Computed values

1. BiMgSe2I (space group C2/m, No. 12): r2SCAN with spin–orbit coupling valence spin splitting 0.00 meV, valence spin splitting coefficient α 0.00 eV Å, conduction spin splitting 0.00 meV, conduction spin splitting coefficient α 0.00 eV Å
2. LiGe2N3 (space group Cmc21), (110) surface, ending in LiGeN over N: DFT-r2SCAN surface energy 1.52 J/m2
3. NaCu4S4 (space group P-3m1, No. 164): DFT-PBEsol density of states within about 0.4 eV of the Fermi level 0.269 states/eV per atom
4. ErMg (space group Pm-3m, No. 221): DFT-r2SCAN reflectance (450 nm) 53 %, reflectance (550 nm) 55 %, reflectance (633 nm) 55 %, reflectance (650 nm) 56 %
5. Sc2Mn2C3 (space group C2/m, No. 12): DFT-r2SCAN mean spins with what they induce (Mn) 1.78 μB
6. Ti2NbSi (space group Cmcm), j: 0.0, double counting: fixed, bands: r2scan, kelvin: 600: r2SCAN+DMFT at 600 K with J = 0 eV and a fixed double counting, paramagnetic paramagnet's gap by DMFT 0.0 eV, mass enhancement by DMFT 1.13, electronic heat capacity coefficient γ by DMFT, per formula unit 6.6 mJ/(mol K²), paramagnet's largest lasting local moment along one axis by DMFT 0.07 μB, largest instantaneous local moment along one axis by DMFT 1.595 μB
7. Ti4ZnInN2 (space group P-6m2, No. 187): MACE-MPA-0 (machine-learned potential) energy of formation -1.09 eV/atom
8. Ni3PdIn8 (space group Pm-3m, No. 221): SCAN+rVV10 volume 19.6 Å³/atom
9. GdTbO2Br2 (space group P4mm, No. 99): r2SCAN+rVV10 shifted to the HSE06 gap refractive index at long wavelengths 2.00, electronic permittivity 3.98, refractive index at 589 nm 2.03, birefringence at long wavelengths 0.086, birefringence at 589 nm 0.091, Abbe number 40
10. P6/mmm AlB2(0001) on C2 BaTi2O5(001): r2SCAN+rVV10 shortest distance across 3.18 Å, interface dipole 1.35 eV
11. WPtAg (space group P4/nmm), +2.4% biaxial strain in the (001) plane: PET-OMat-S (machine-learned potential) lowest optical phonon at the zone centre (negative if imaginary) 24.14 cm⁻¹
12. La3Cu2Zn4 (space group C2/m, No. 12): DFT-r2SCAN bulk modulus 63 GPa
13. NbGe2 (space group I4/mmm, No. 139), with the lattice vectors of WGe2: DFT-r2SCAN lowest optical phonon at the zone centre (negative if imaginary) 183.0 cm⁻¹
14. Ag2GeSe2S (space group Cmc21, No. 36): r2SCAN+rVV10 and r2SCAN largest longitudinal e 0.24 C/m², largest longitudinal d 5.9 pC/N, largest shear d 14.2 pC/N, size of hydrostatic d 3.1 pC/N, largest longitudinal g 54.6 mV m/N, largest thickness coupling k2 0.8 %
15. HfTiIr2Sb2 (space group Pm): DFT-r2SCAN bulk over shear modulus 2.28, longitudinal sound speed 4.78 km/s, transverse sound speed 2.51 km/s, mean sound speed 2.81 km/s, Debye temperature 308 K, minimum lattice thermal conductivity 0.74 W/(m K)
16. BaPt3Zn2 (space group Cmmm), (100) surface: r2SCAN+rVV10 surface energy 1.42 J/m2
17. CrB-type SrGe (space group Cmcm, No. 63): r2SCAN with spin–orbit coupling (remark: The undoped crystal's own electrons and holes change the coefficient by 10 μV/K or more up to 10²¹ per cm³ at 300 K, up to 10²¹ at 600 K and up to 10²¹ at 900 K, and the second set's often at heavier doping and lower temperature too. Those values, of which some even have their sign reversed, hang on the overlap, and on giving electrons and holes the same relaxation time. r2SCAN can close a real gap) undoped conductivity over relaxation time (a, 300 K) 130 ×10¹⁸ per Ω m s, undoped conductivity over relaxation time (a, 600 K) 130 ×10¹⁸ per Ω m s, undoped conductivity over relaxation time (a, 900 K) 130 ×10¹⁸ per Ω m s, undoped conductivity over relaxation time (b, 300 K) 47 ×10¹⁸ per Ω m s, undoped conductivity over relaxation time (b, 600 K) 48 ×10¹⁸ per Ω m s, undoped conductivity over relaxation time (b, 900 K) 49 ×10¹⁸ per Ω m s
18. BaY2Ge3O10 (space group P21/m, No. 11): r2SCAN with spin–orbit coupling valence spin splitting 0.00 meV, valence spin splitting coefficient α 0.00 eV Å, conduction spin splitting 0.00 meV, conduction spin splitting coefficient α 0.00 eV Å
19. ZnIn2SiN4 (space group I-42m, No. 121): SOGGA lowest optical phonon at the zone centre (negative if imaginary) 139.9 cm⁻¹
20. pyrite-type CdSe2 (space group Pa-3): AMSET without the carriers' screening of phonons (r2SCAN's bands fitted to HSE06's, with spin-orbit coupling) share of polar phonons in the pure crystal's scattering of electrons at 300 K 96 %, ratio of the best axis's peak power factor with electrons at 300 K by AMSET to the worst axis's at that doping 1.0, peak power factor with electrons at 300 K by AMSET along the best axis 13.2 μW/(cm K²), conductivity with 10¹⁹ electrons per cm³ at 300 K by AMSET 52 S/cm, mobility with 10¹⁹ electrons per cm³ at 300 K by AMSET 32 cm²/(V s)
21. Hg2Zn3S2Te3 (space group Imm2, No. 44), under uniaxial strain of -1% in the [100] direction: DFT-r2SCAN volume 27.1 Å³/atom
22. TiWO5 (space group Cm), (010) surface, 3.8 Å film: HISS surface ionization energy 8.56 eV
23. (01-12)-oriented Ba2SrTeO6 surface (space group R-3, No. 148), O termination above 2 Ba, from the bulk band edges: DFT-HSE06 surface ionization energy 5.21 eV
24. Cs3K3CoF8 (space group C2/m): DFT-HSE06 calculated least direct gap 3.94 eV